WVZr (Imma, orthorhombic) by r²SCAN -> C44 57.3 GPa, C55 45.4 GPa, C66 42.0 GPa
Ba3CaSb2O9 (P-3m1) by r²SCAN + SOC -> valence-band spin splitting 0.00 meV, VB spin-splitting coefficient α 0.00 eV Å, conduction-band spin splitting 0.00 meV, SOC-induced spin-splitting parameter α (conduction band) 0.00 eV Å
P3121 Te(10-10)/I4/mmm CaO2(001) interface by r²SCAN+rVV10 with HSE06 band edges -> band offset VBM(Te) − VBM(CaO2) 1.93 eV, band offset CBM(Te) − CBM(CaO2) -2.77 eV
Pd4Ca3Sb4 (Immm, orthorhombic), 121Sb Mössbauer spectroscopy by r²SCAN -> mean isomer shift δ with respect to InSb 1.22 mm/s